DFT results

Compound; Symmetry; System; Theory; (2+/+) thermodynamic transition level above the valence band edge [eV]; (2+/+) thermodynamic transition level below the conduction band edge [eV]; (+/0) thermodynamic transition level above the valence band edge [eV]; (+/0) thermodynamic transition level below the conduction band edge [eV]; (0/-) thermodynamic transition level above the valence band edge [eV]; (0/-) thermodynamic transition level below the conduction band edge [eV]
SrSi7P10; P1; Co on Sr's site; r2SCAN with HSE06 band edges; 0.08; 1.28; 0.32; 1.04; 0.91; 0.45